Calculated properties

Sr₃HfTiGeO₉ (P3m1, #156)
functional: r²SCAN
unit cell volume: 183.2 Å³
number of atoms in the cell: 15
volume per atom: 12.21 Å³

Ca₆NiRhCu₂ (Pm, #6)
functional: r²SCAN
conventional cell volume (10 atoms): 250.2 Å³

AgHfPd2 (P4/mmm)
functional: HSE
unit-cell volume (Z = 1): 67.90 Å³
volume per atom: 16.97 Å³

LiIrSSe (R3m, #160)
functional: GGA-PBEsol
conventional cell volume (hexagonal axes, Z = 3): 249.1 Å³
volume per atom: 20.76 Å³